Calculated properties

crystal & space group & method & energy above hull [meV/atom] & cohesive energy [eV/atom] & states at Fermi level [per eV per atom] & unenhanced Sommerfeld coefficient [mJ/(mol K²)] & density [g/cm³] \\
\hline
orthorhombic Ba$_5$Sr$_2$Ag intermetallic & Pbam & r²SCAN & 51 & 2.12 & 0.86 & 16.32 & 3.60 \\
orthorhombic CaYSi$_3$ (calcium yttrium silicide) & Cmcm & r²SCAN & 74 & 4.60 & 0.53 & 6.25 & 3.42 \\